Simulation summary

Boltzmann equation in the hybrid HSE06 gives NaGdCu₂F₈ (sodium gadolinium copper fluoride) [I422] (remark: without scattering by spins) a ratio of the lattice thermal conductivity in HSE06 at 300 K in the best direction to that in the worst of 1.31, a lattice thermal conductivity in HSE06 at 300 K in the worst direction of 1.63 W/(m K) and a mean lattice thermal conductivity at 300 K by the Boltzmann equation in HSE06 of 1.80 W/(m K).